Computed values

At the hybrid DFT (HSE06) level, SrZn2PtGe in I4mm shows a formation enthalpy of -0.6 eV atom⁻¹.
According to DFT (r2SCAN), Ti<sub>2</sub>ZnC MAX phase has an interband contribution to ε<sub>2</sub> at 0.5 eV of 47, an interband contribution to ε<sub>2</sub> at 0.75 eV of 43, an interband contribution to ε<sub>2</sub> at 1 eV of 26, an interband contribution to ε<sub>2</sub> at 1.25 eV of 17, an interband contribution to ε<sub>2</sub> at 1.5 eV of 16 and an interband contribution to ε<sub>2</sub> at 2 eV of 12.
According to r²SCAN+rVV10 with HSE06 band edges, an InN(11-20)/LiH(100) heterostructure has a band offset VBM(InN) − VBM(LiH) of 0.199 eV and a band offset CBM(InN) − CBM(LiH) of -3.08 eV.
At the DFT (r2SCAN) level, Ba<sub>2</sub>N<sub>2</sub>I in C2/c, no. 15 (in the Ba<sub>2</sub>N<sub>2</sub>Br lattice) (remark: without LO-TO splitting) shows a top zone-centre optical mode of 1301 cm⁻¹.
At the DFT (r2SCAN) level, CrMnP2 in P21/m shows a N_3d(E<sub>F</sub>) of Cr in states/(eV·Cr atom) of 0.54, a N_3d(E<sub>F</sub>) of Mn in states/(eV·Mn atom) of 0.63 and a N_3p(E<sub>F</sub>) of P in states/(eV·P atom) of 0.19.
According to r²SCAN+rVV10, cubic potassium hexabromoplatinate(IV) in Fm-3m, no. 225 has a V<sub>zz</sub> at the K nucleus of 0.00 ×10²¹ V/m², a V<sub>zz</sub> at the Pt nucleus of 0.00 ×10²¹ V/m², a V<sub>zz</sub> at the Br nucleus of 55.2 ×10²¹ V/m², a bromine electric field gradient (EFG) asymmetry parameter of 0.00, a magnitude of the Br quadrupole coupling constant of 412 MHz and a maximum bromine nuclear quadrupole resonance (NQR) frequency of 206 MHz.
At the r²SCAN+rVV10 level, C6H7N3OS in P-1 shows a mean net atomic charge of C from Bader analysis of 0.36 e, a mean net atomic charge of H from Bader analysis of 0.31 e, a mean net atomic charge of O from Bader analysis of -1.27 e, a mean net atomic charge of N from Bader analysis of -1.00 e and a mean net atomic charge of S from Bader analysis of -0.08 e.
According to hybrid DFT (HSE06), barium zirconium silicate in P-6c2, no. 188 has a computed E<sub>g</sub>^dir of 6.58 eV and a computed electronic band gap E<sub>g</sub> with SOC included of 6.52 eV.
At the DFT (r2SCAN) level, AgSbTeO6 in P-31c shows a d<sub>NN</sub>(Te–O) of 1.95 Å, a d<sub>NN</sub>(Sb–O) of 2.00 Å and a d<sub>NN</sub>(Ag–O) of 2.49 Å.
According to DFT (r2SCAN), full-Heusler TaFe<sub>2</sub>Al has a mean atomic volume of 13 A^3/atom.
At the r²SCAN+rVV10 level, InSn<sub>2</sub>Bi in P4/mmm, no. 123 shows a density of states at the Fermi level of 0.39 per eV per atom.
At the r²SCAN+U+rVV10 level, trigonal TlCaCrCl₆ in No. 163 shows a V<sub>zz</sub> at the Tl nucleus of -3.33 ×10²¹ V/m², a thallium electric field gradient (EFG) asymmetry parameter of 0.00, a V<sub>zz</sub> at the Ca nucleus of 1.40 ×10²¹ V/m², a calcium electric field gradient (EFG) asymmetry parameter of 0.00, a magnitude of the Ca quadrupole coupling constant of 1.39 MHz and a maximum calcium nuclear quadrupole resonance (NQR) frequency of 0.297 MHz.
According to hybrid DFT (HSE06), Cs<sub>2</sub>PtBr<sub>3</sub>Cl in Amm2, no. 38 has a computed E<sub>g</sub>^dir of 3.13 eV, a computed electronic band gap E<sub>g</sub> with SOC included of 2.86 eV and a computed E<sub>g</sub>^dir (with SOC) of 2.86 eV.
According to r²SCAN+U, K<sub>2</sub>CoPt<sub>2</sub>O<sub>6</sub> in C2/m, no. 12 has an effective hole mass parallel to b of 6.5 m0, a m<sub>h</sub> at 8° to the (100) plane normal of 7.6 m0 and a m<sub>h</sub> at 8° to [001] of 21 m0.
At the r²SCAN+rVV10 level, the Ga(001)/CaZnF<sub>4</sub>(001) interface (remark: this method failed a lab check: work of separation) shows a W<sub>sep</sub> of 0.30 J m⁻².
At the DFT (r2SCAN) level, Pd19Tl5 in Pmm2 shows a mean atomic volume of 16 A^3/atom.
According to DFT (PBEsol), Ga<sub>4</sub>GeSb<sub>2</sub>Te in I-42m, no. 121 has a stiffness matrix element C44 of 38.48 GPa, a Poisson's ratio (Hill) of 0.252, a longitudinal sound velocity v<sub>l</sub> (polycrystalline) of 4.096 km s⁻¹, a transverse sound velocity v<sub>t</sub> of the polycrystalline aggregate of 2.358 km s⁻¹ and a Debye temperature Θ<sub>D</sub> from the average sound velocity of 258.5 K.
At the r²SCAN+U shifted to the HSE06 gap level, CaY<sub>2</sub>MoO<sub>6</sub> in P1, no. 1 shows a static refractive index n(0) of 2.05, a high-frequency relative permittivity of 4.21, an index of refraction at 589 nm of 2.14, a long-wavelength birefringence of 0.097, an optical anisotropy Δn (589 nm) of 0.145 and a lowest photon energy with direct absorption coefficient α<sub>dir</sub> ≥ 1 μm⁻¹ of 2.18 eV.
According to DFT (r2SCAN), CaYSi2 in Cmcm has an electron occupation of the 4d subshell per yttrium atom of 2.3, a band center ε_4d − E<sub>F</sub> of occupied Y states of -2.38 eV, an electron occupation of the 3p subshell per silicon atom of 3.2 and a band center ε_3p − E<sub>F</sub> of occupied Si states of -3.07 eV.
According to r²SCAN+D3(BJ), KrF<sub>3</sub> in P2<sub>1</sub>/c, no. 14 (P = 0.5 GPa) has a lattice parameter a of 6.034 Å, a unit-cell edge length b of 7.070 Å, a c lattice constant of 5.904 Å, a density of 3.714 g cm⁻³, a mean NN distance of 1.880 Å and a shortest F–neighbor distance in the first coordination shell of 1.867 Å.
At the r²SCAN+rVV10 level, BaVSe<sub>3</sub> in Cmc2<sub>1</sub>, no. 36 shows a formation enthalpy of -1.5 eV atom⁻¹.
According to HSE06 with spin–orbit coupling, the junction between GaAs<sub>0.4375</sub>Sb<sub>0.5625</sub> and Al<sub>0.6875</sub>Ga<sub>0.3125</sub>As<sub>0.4375</sub>Sb<sub>0.5625</sub> on GaAs<sub>0.4375</sub>Sb<sub>0.5625</sub>(001) has a band offset CBM(Al<sub>0.6875</sub>Ga<sub>0.3125</sub>As<sub>0.4375</sub>Sb<sub>0.5625</sub>) − CBM(GaAs<sub>0.4375</sub>Sb<sub>0.5625</sub>) of 0.534 eV, a band offset VBM(GaAs<sub>0.4375</sub>Sb<sub>0.5625</sub>) − VBM(Al<sub>0.6875</sub>Ga<sub>0.3125</sub>As<sub>0.4375</sub>Sb<sub>0.5625</sub>) of 0.305 eV, a computed energy gap of GaAs<sub>0.4375</sub>Sb<sub>0.5625</sub> of 0.675 eV and a computed energy gap of Al<sub>0.6875</sub>Ga<sub>0.3125</sub>As<sub>0.4375</sub>Sb<sub>0.5625</sub> of 1.51 eV.
At the DFT (PBEsol) level, NaLi<sub>3</sub>Cl<sub>3</sub>Br in Pm-3m, no. 221 shows a low-frequency dielectric constant of 43.
At the DFT (r2SCAN) level, Pd<sub>8</sub>Ge<sub>2</sub>As in C2/m, no. 12 shows a V<sub>zz</sub> at the Ge nucleus of -1.77 ×10²¹ V/m², a germanium electric field gradient (EFG) asymmetry parameter of 0.63, a magnitude of the Ge quadrupole coupling constant of 8.39 MHz, a maximum germanium nuclear quadrupole resonance (NQR) frequency of 1.35 MHz, a V<sub>zz</sub> at the As nucleus of 2.10 ×10²¹ V/m² and an arsenic electric field gradient (EFG) asymmetry parameter of 0.70.